Calculated properties

Crystal; Symmetry; System; Theory; Remark; Formation enthalpy [eV per atom]
2H-AuAlO₂; P6₃/mmc; -; r2SCAN; -; -2.1
orthorhombic Ta₂Co₃; Fdd2; -; PET-OMat-S (machine-learned potential); -; -0.2
tetragonal ordered BeSn₀.₅Ge₀.₅As₂; I4̄; -; r2SCAN; -; -0.2
orthorhombic Zn₂PtO₄; Imma; Imma-ordered, unlike-pair fraction 46%; SevenNet-0 (machine-learned potential); -; -0.8
monoclinic LiHgAsCl₆; C2; -; r²SCAN+rVV10; -; -1.1
orthorhombic KTa₅O₁₃; Pbcm; -; r2SCAN; -; -3.1
MoPt3; I4/mmm; -; PBEsol; -; -0.3
hexagonal ordered Al₀.₅In₀.₅Zr₂C; P6̄m2; -; r2SCAN; -; -0.8
trigonal SrAgMnCl₆; P3̄1c; -; r²SCAN+U+rVV10; -; -1.6
monoclinic Cs₂CdSbH; P2₁/m; -; HSE06; doubtful: it includes the strain energy of another functional's geometry; -0.4
monoclinic IrNiCu₂Ag₃; Cm; -; HSE06; -; 0.3
Hf3Zr3FeGa2; P-62m; -; r2SCAN; -; -0.4